Computed values

Q: What does PBEsol give for Ag2CuSb (Pmn21)?
A: The cell volume is 138.3 Å³ and the number of atoms in the cell is 8.

Task: estimate the PBEsol+D3(BJ) result for Mg2HgSTe2 (Imm2).
Answer: cell volume (12 atoms) 347.9 Å³

Q: What does HSE06 give for RhCu4Ag4 (I4/mmm)?
A: The cell volume is 265.3 Å³ and the number of atoms in the cell is 18.

Q: What does rev-vdW-DF2 give for PbZrTe (P4/nmm, No. 129)?
A: The cell volume is 154.1 Å³ and the number of atoms in the cell is 6.

Task: estimate the r2SCAN result for MgCdZnSe₃ (P6₃mc, No. 186).
Answer: cell volume (12 atoms) 311.1 Å³

Task: estimate the LDA result for cubic perovskite potassium manganese fluoride (Pm3̄m, No. 221) (remark: not the ground state).
Answer: cell volume (Z = 1) 68.92 Å³ and volume per atom 13.78 Å³

Q: What does PBEsol give for Y₂MnNi₄P₃ (P4̄m2, No. 115)?
A: The cell volume is 138.9 Å³ and the number of formula units Z is 1.

Task: estimate the PBE result for AuNiSb₂ (P3̄m1, No. 164).
Answer: cell volume (4 atoms) 83.56 Å³

Q: What does PBEsol+D3 give for BaAgPS₄ (I4̄, No. 82) (remark: doubtful: it relaxed to a cell whose proportions differ from the given one's by over 8%)?
A: The cell volume is 381.8 Å³ and the number of formula units Z is 2.

Q: What does r2SCAN+D3(BJ) give for InS (P-6m2)?
A: The cell volume (8 atoms) is 211.2 Å³.

Task: estimate the rev-vdW-DF2 result for La₂SnPbO₂ (P4mm, No. 99).
Answer: cell volume (6 atoms) 141.6 Å³

Task: estimate the PBEsol result for ReNiPt₄Ga₂ (R3̄m, No. 166).
Answer: cell volume (hexagonal axes, Z = 3) 344.6 Å³